Simulation summary

Within r2SCAN meta-GGA, ilmenite-type calcium metaplumbate is found to have an electronic contribution to the dielectric constant from r2SCAN of 4.45.
Within r2SCAN meta-GGA, Ca$_4$NiO$_6$ (R$\bar{3}$c) is found to have an electronic contribution to the dielectric constant from r2SCAN of 4.99.
Within r2SCAN meta-GGA, Ca$_2$Hf$_3$O$_8$ (C2/m) is found to have an electronic contribution to the dielectric constant from r2SCAN of 3.60.
Na$_2$BeSe$_2$ (Ibam) was studied in r2SCAN meta-GGA, where its electronic contribution to the dielectric constant from r2SCAN equals 4.23.
Within r2SCAN meta-GGA, ordered CdGeAs$_{1.5}$P$_{0.5}$ (C2) is found to have an electronic contribution to the dielectric constant from r2SCAN of 13.60.